Crystal & Symmetry & Case & Functional & Solution energy of F on the C site [eV] & ΔH$_{sol}$(F on C site) at saturation [eV] & F_C defect relaxation volume ΔV$_{rel}$ [Å3] \\
\hline
Ti3SiC2 & P63/mmc & dilute F solute & r2SCAN meta-GGA & -2.66 & 1.96 & 0.1 \\